Simulation summary

* Hf2Ni3Rh3 in Pmmm, #47, (1 1 2)-oriented surface, terminated by Hf2Ni3Rh3 over Hf2Ni3Rh3: DFT-r2SCAN direction-averaged surface stress (tensile positive) 1.8 N/m
* La4IrAl in F-43m, #216: DFT-r2SCAN number of electrons in occupied 3p states per Al atom 2.1, occupied Al 3p band center relative to the Fermi level -1.95 eV
* Si0.6875Ge0.1875Sn0.125/Ge interface on a (001) Ge substrate: HSE06 + SOC Ev(Si0.6875Ge0.1875Sn0.125) - Ev(Ge) -0.326 eV, calculated Eg(Ge) 0.716 eV
* Cd4Se3S in Pmn21, at 300 K: r2SCAN+rVV10 wavenumber below which vibrational modes carry 50% of the heat current 25 cm^-1, wavenumber below which vibrational modes carry 90% of the heat current 63 cm^-1
* Mg4In2Sn3 in P-1, #2: DFT-r2SCAN number of electrons in occupied 5p states per Sn atom 3.1, occupied Sn 5p band center relative to the Fermi level -3.06 eV
* PaOSBr in R3m: DFT-HSE06 calculated direct band gap 2.81 eV, calculated energy gap including spin-orbit interaction 2.20 eV, calculated Eg^dir (with SOC) 2.50 eV
* Rb2PdF6 in Fm-3m, #225, native rubidium interstitial: r2SCAN with HSE06 band edges (remark: further charges may be stable) luminescence band width at 300 K for capture of a hole by the defect with charge 0 0.72 eV
* LiCuU2O2Se2 in P-4m2, #115: DFT-r2SCAN enthalpy of formation -2.08 eV/atom
* InAlBP3 in Cm, #8: rMGGAC reciprocal of the direction-averaged inverse hole effective mass 0.343 m₀
* Ta2RhAu in P4mm, #99: DFT-r2SCAN enthalpy of formation -0.32 eV/atom
* Na2HgSnS3Te in Cm, #8: DFT-PBEsol lowest zone-center optical phonon frequency (negative if imaginary) 33.96 cm^-1
* LaRhAsF in P4/nmm, (100) surface, 12.0 Å film: DFT-HSE06 calculated Eg 0.00 eV
* CaZn2Sn2 in C2/m, #12: DFT-r2SCAN reflectivity at 450 nm 62 %, reflectivity at 550 nm 58 %, reflectivity at 633 nm 62 %, reflectivity at 650 nm 62 %
* Co6Al5Ge in Cmmm, #65: DFT-r2SCAN elastic stiffness constant C11 364 GPa, elastic stiffness constant C12 75.7 GPa, elastic stiffness constant C13 127 GPa, elastic stiffness constant C22 362 GPa, elastic stiffness constant C23 128 GPa, elastic stiffness constant C33 291 GPa
* Co21Ge2B6 in Fm-3m, #225: DFT-r2SCAN average linear coefficient of thermal expansion (CTE) at 1000 K 14.6 ppm/K, average linear coefficient of thermal expansion (CTE) at 1300 K 14.9 ppm/K
* Sr4CaMg in P4/mmm, #123: DFT-r2SCAN elastic stiffness constant C11 23.9 GPa, elastic stiffness constant C12 6.8 GPa, elastic stiffness constant C13 13.6 GPa, elastic stiffness constant C33 15.8 GPa, elastic stiffness constant C44 12.0 GPa, elastic stiffness constant C66 8.6 GPa
* Sr6YGa(BO3)6 in R-3, #148, free carriers (electrons): HSE06 + SOC Seebeck coefficient α for a doping density of 1e+18/cm³ at 600 K -498 uV/K, Seebeck coefficient α for a doping density of 1e+19/cm³ at 600 K -303 uV/K, Seebeck coefficient α for a doping density of 1e+20/cm³ at 600 K -128 uV/K
* FeCu3 in I4/mmm: DFT-HSE06 enthalpy of formation 0.07 eV/atom
* SrSm2Se4 in I-42d, #122: HSEsol mean atomic volume 24.7 A^3/atom
* Sc3RhInGa2Ge2 in Amm2, #38: DFT-r2SCAN enthalpy of formation -0.79 eV/atom
* ATO-type AlPO4, (10-10)-oriented surface, terminated by O (out of 4 O) over AlPO, O, 3 O (out of 4 O) and AlPO3: DFT-r2SCAN outward relaxation of surface O atoms relative to the slab center 0.06 Å
* K2MgF4 in I4/mmm, #139, holes: HSE06 + SOC (remark: The holes are so heavy that they may hop rather than move in bands, which the calculation assumes) (S²σ/τ)_max at T = 300 K 7.9 ×10¹⁰ W/(m K² s), (S²σ/τ)_max at T = 600 K 12 ×10¹⁰ W/(m K² s), (S²σ/τ)_max at T = 900 K 15 ×10¹⁰ W/(m K² s)
* Ti2NbB6 in P6/mmm, #191: DFT-r2SCAN shear modulus 253 GPa, Young modulus 581 GPa
* MnNp3N6 in Cmc2_1, #36: DFT-HSE06 calculated Eg 0.21 eV